DFT results

We ran r²SCAN on monoclinic Ba2Bi2CaCuF14 (C2/c, no. 15) and found that its E_hull is 56 meV/atom, its energy of cohesion is 4.54 eV atom⁻¹, its density is 5.62 g/cm3 and its energy of formation including the spin-orbit interaction is -3.133 eV atom⁻¹.
We ran r2SCAN+rVV10 on orthorhombic Br3CsCu2 (Cmcm, no. 63) and found that its E_hull is 1 meV/atom, its energy of cohesion is 3.18 eV atom⁻¹ and its density is 4.96 g/cm3.
When K3Ac2BiS6 (C2/m) is calculated with r2SCAN+rVV10, the E_hull is 3 meV/atom, the energy of cohesion is 4.40 eV atom⁻¹, the density is 4.58 g/cm3 and the energy of formation including the spin-orbit interaction is -1.744 eV atom⁻¹.
We ran r2SCAN+rVV10 on monoclinic Cl8H2INa (C2/m, no. 12) and found that its E_hull is 14 meV/atom, its energy of cohesion is 2.19 eV atom⁻¹, its density is 2.46 g/cm3 and its energy of formation including the spin-orbit interaction is -0.703 eV atom⁻¹.
We ran r2SCAN+U on tetragonal NiO6PdU (P42nm, no. 102) and found that its E_hull is 20 meV/atom and its density is 7.83 g/cm3.
We ran r²SCAN on Bi6MgO7(PO4)2 (C2) and found that its E_hull is 0.0 meV/atom, its energy of cohesion is 4.56 eV atom⁻¹, its density is 7.58 g/cm3 and its energy of formation including the spin-orbit interaction is -1.744 eV atom⁻¹.
We ran r2SCAN+rVV10 on C10H8Er2N4O14S (C2/c) (remark: 4f levels left out) and found that its E_hull is 98 meV/atom and its density is 3.09 g/cm3.
We ran r2SCAN+rVV10 on monoclinic C18H16N4Pt (C2/c, no. 15) and found that its E_hull is 189 meV/atom, its energy of cohesion is 5.16 eV atom⁻¹, its density is 2.13 g/cm3 and its energy of formation including the spin-orbit interaction is 0.006 eV atom⁻¹.
We ran r²SCAN on monoclinic lanthanum diarsenide (Cc, no. 9) and found that its E_hull is 0.0 meV/atom, its energy of cohesion is 4.46 eV atom⁻¹ and its density is 6.25 g/cm3. Experiment gives LaAs2 (high-temperature LaAs2 type (above 750 C), C2/c) a density of 6.389 g/cm³ (B2/b setting, gamma = 135.16 deg, X-ray diffraction).
When orthorhombic BeCrCsS3 (Cmcm, no. 63) is calculated with r²SCAN, the E_hull is 0.0 meV/atom, the energy of cohesion is 4.05 eV atom⁻¹ and the density is 3.67 g/cm3.
When hexagonal gold(I) cyanide (P6mm, no. 183) is calculated with r2SCAN+rVV10, the E_hull is 396 meV/atom, the energy of cohesion is 5.06 eV atom⁻¹, the density is 7.62 g/cm3 and the energy of formation including the spin-orbit interaction is 0.384 eV atom⁻¹. When AuCN (P6mm) is measured, the density is 7.12 g/cm³ (hexagonal).
When (NH4)2CrF5·6H2O (P-3c1) is calculated with r2SCAN+U+rVV10, the E_hull is 4 meV/atom and the density is 1.81 g/cm3. As measured, (NH4)2CrF5(H2O)6 (C2/c) has a density of 1.7 g/cm³ (single crystal).